First-principles data

With DFT-r2SCAN, we obtain for cubic Cd8 Se1 Te7 (No. 216) a large-polaron binding energy for holes of 16 meV and an electron polaron binding energy (Fröhlich model) of 7 meV.